Computed values

crystal	space group	functional	result
Ca(IO3)2·H2O	P21/c	r²SCAN	ratio of bulk to shear moduli (K/G) 1.66; compressional wave velocity 3.85 km/s; shear sound velocity 2.23 km/s; Debye velocity 2.47 km/s; Debye temperature TD 311 K; lower limit of lattice thermal conductivity 0.82 W/m-K
Cd1 Mg2 N4 W1	Pmn21, orthorhombic	r²SCAN	formation enthalpy -0.76 eV per atom